Simulation summary

PET-OMat-S (machine-learned potential) predicts that c-Na3SbS4 has a volume of the conventional unit cell (Z = 2) of 381.1 Å³. r2SCAN gives Sc5Mg2Rh2Cu (space group P4/mbm, tetragonal) a unit cell volume (Z = 2) of 406.8 Å³. PET-OMat-S (machine-learned potential) predicts that NbN (space group P63mc) has a volume of the conventional unit cell of 53.75 Å³, a number of formula units Z of 2 and a volume per atom of 13.44 Å³. rev-vdW-DF2 gives Y2S2Se (space group R-3m) a unit-cell volume (hexagonal axes, 15 atoms) of 393.0 Å³. r2SCAN predicts that MgGa2SnAs4 (space group I-42m, tetragonal) has a cell volume of 401.8 Å³, a number of formula units Z of 2 and a volume per atom of 25.11 Å³. r2SCAN+rVV10 gives Sr2Mg3HgBi4 (space group C2/m, monoclinic) a unit-cell volume of 1269 Å³, a number of formula units Z of 4 and a volume per atom of 31.73 Å³. SCAN+rVV10 gives ZnCdO4 (space group P2_1/c, monoclinic) a volume of the unit cell of 130.5 Å³ and a number of formula units Z of 2. PBEsol gives ordered Sn0.5Si0.5O2 (space group R-3m, rhombohedral) a unit cell volume (hexagonal axes) of 807.1 Å³, a number of atoms in the cell of 36 and a volume per atom of 22.42 Å³. PET-MAD-S 1.6 (machine-learned potential) predicts that NaGaTe2 (space group P-4m2) has a unit-cell volume of 136.5 Å³, a number of formula units Z of 1 and a volume per atom of 34.13 Å³. r2SCAN predicts that Cs2WBr6 (space group Fm-3m, cubic) has a unit cell volume (Z = 4) of 1249 Å³. PBEsol gives Ni4MnGe3 (space group Im-3m, cubic) (remark: not the ground state) a unit cell volume of 192.3 Å³ and a number of formula units Z of 2. PBE predicts that TiNbRu2 (space group P4/mmm, tetragonal) has a unit cell volume (4 atoms) of 61.40 Å³. SCAN+rVV10 predicts that LaAlPAs (space group Cm, monoclinic) has a unit cell volume (16 atoms) of 413.9 Å³ and a volume per atom of 25.87 Å³. PBEsol gives CdZnSeS (space group R3m) a conventional cell volume (hexagonal axes) of 280.6 Å³ and a number of formula units Z of 3. r2SCAN predicts that RbZn4As2P (space group P4/mmm, tetragonal) has a volume of the conventional unit cell of 173.5 Å³ and a number of formula units Z of 1. r2SCAN predicts that Li5GaGe2O8 (space group P2_1, monoclinic) has a unit cell volume (32 atoms) of 345.3 Å³. PBEsol gives SrAgTeCl (space group P4/nmm) a volume of the unit cell (Z = 2) of 203.7 Å³. MACE-MPA-0 (machine-learned potential) predicts that KTlInTiCl6 (space group R3, rhombohedral) has a unit cell volume (hexagonal axes, 30 atoms) of 929.1 Å³ and a volume per atom of 30.97 Å³. MACE-MPA-0 (machine-learned potential) predicts that Au2Ni3Sb2 (space group Cm, monoclinic) has a volume of the conventional unit cell of 240.8 Å³ and a number of atoms in the cell of 14. PBEsol predicts that Cs3Sr (space group Pm-3m, cubic) has a unit cell volume (Z = 1) of 349.8 Å³ and a volume per atom of 87.46 Å³. r2SCAN predicts that Cd2SnSiN4 (space group I-4, tetragonal) has a unit-cell volume of 217.3 Å³ and a number of formula units Z of 2. r2SCAN gives CsGaH3 (space group P-1) a unit cell volume (Z = 2) of 198.4 Å³ and a volume per atom of 19.84 Å³. WC predicts that CdZrCu4 (space group F-43m, cubic) has a unit cell volume of 339.5 Å³ and a number of atoms in the cell of 24. PBEsol predicts that Mg4ScZn5 (space group P4/mmm, tetragonal) has a unit cell volume of 173.2 Å³ and a number of atoms in the cell of 10.